Calculated properties

- orthorhombic Hf1 Si2 Ti1 (space group Pmc2_1, orthorhombic): PET-OMAD-S (machine-learned potential) unit cell volume 125.7 Å³, number of formula units Z 2, volume per atom 15.71 Å³
- hexagonal Ga1 O3 Sc1 (space group P6_3/mmc, hexagonal): PET-OMat-S (machine-learned potential) volume of the conventional unit cell (Z = 2) 113.9 Å³
- tetragonal Ni2 Si2 V1 (space group I4/mmm, tetragonal): r2SCAN unit cell volume (Z = 2) 122.5 Å³, volume per atom 12.25 Å³
- rhombohedral Al2 P1 Sb1 (space group R-3m, rhombohedral): PBEsol volume of the unit cell (hexagonal axes) 231.2 Å³, number of formula units Z 3
- Pm2S (space group P-3m1): r2SCAN+rVV10 volume of the conventional unit cell 85.35 Å³, number of atoms in the cell 3
- monoclinic Nb2 O7 Sc2 (space group C2/m, monoclinic): r2SCAN cell volume 301.6 Å³, number of atoms in the cell 22, volume per atom 13.71 Å³
- Fe3Co2Mn (space group P4/mmm): MEAM (force field) unit cell volume (Z = 1) 70.52 Å³, volume per atom 11.75 Å³
- cubic ordered Cs0.25Li0.75F (space group Pm-3m, cubic): PBE unit cell volume 137.4 Å³, number of atoms in the cell 8, volume per atom 17.17 Å³
- L12 AuAg3 (space group Pm-3m, cubic): PET-MAD-S 1.6 (machine-learned potential) cell volume 70.32 Å³, number of formula units Z 1
- BeZn3S3Se (space group R3m): PBEsol cell volume (hexagonal axes, Z = 3) 449.8 Å³
- IrPdO4 (space group Cmmm): PBEsol (remark: doubtful) conventional cell volume (12 atoms) 128.1 Å³
- La3Ti2Ge4N11 (space group P4bm): r2SCAN cell volume 592.8 Å³, number of formula units Z 2